formula	space group	case	functional	remark	result
hexagonal La3PtAl3Ge2	P-62m, no. 189	-	r2SCAN meta-GGA	-	elastic constant (C11) 79.6 GPa; elastic constant (C12) 76.3 GPa; elastic constant (C13) 56.9 GPa; elastic constant (C33) 167 GPa; elastic constant (C44) 73.6 GPa
rhombohedral Cs4MgCl6	R-3c, no. 167	-	r2SCAN+rVV10	-	electron density of states mass 0.47 m_e; effective density of conduction states at 300 K 8.1e+18 per cm³; distance to the next conduction band 0.53 eV; hole mass 18 m_e; hole density of states mass 22 m_e; effective density of valence states at 300 K 2.6e+21 per cm³
GaAlO2	Pna21	-	r2SCAN meta-GGA	-	shear modulus 49 GPa; Young's modulus 113 GPa
monoclinic Sr2Sn(OH)8	P2_1/c, no. 14	-	r2SCAN meta-GGA	-	energy above hull 0.0 meV/atom; cohesive energy 4.24 eV/atom; density 3.83 g/cm³; formation energy with spin-orbit coupling -1.701 eV/atom
tetragonal FeRu6Zn	P4/mmm, no. 123	-	PBEsol+DMFT	-	largest lasting moment of a d shell in the paramagnet 0.557 μB; largest instantaneous moment of a d shell 1.972 μB; mass enhancement of the quasiparticles 1.327
interface of β-Ga1.75In0.25O3 with β-Ga0.5Al1.5O3 grown on β-Al0.5Ga1.5O3(010)	-	-	a dielectric-dependent hybrid with spin–orbit coupling	this method failed a lab check: barrier for holes	hole barrier from the first layer into the second 0.120 eV
orthorhombic CaNi5Al7	Imm2, no. 44	neutral Ni monovacancy (next to 6 Al and 4 Ni), 26-atom cell, from the pure elements	DFT (PBEsol)	-	formation energy 2.06 eV
triclinic Mg2Zn4Ga3	P-1, no. 2	-	r2SCAN meta-GGA	-	resistivity times mean free path along worst axis 15.0 ×10⁻¹⁶ Ω m²
Pt3Ga on GaAs(001)	-	-	r2SCAN with HSE06 band edges	this method failed its lab check	electron barrier 0.87 eV; hole barrier 0.35 eV
HgP2	Pna21	interstitial H	HSE06 hybrid DFT	-	transition level above valence band (+1/-1) 1.32 eV; transition level below conduction band (+1/-1) 0.60 eV
triclinic Cu2SnV3(PO4)6	P1, no. 1	-	r2SCAN+U	-	formation energy -2.27 eV per atom
Y2NiO4	I4/mmm	on the lattice of La2NiO4	GAM	-	net magnetic moment 0.00 μB per atom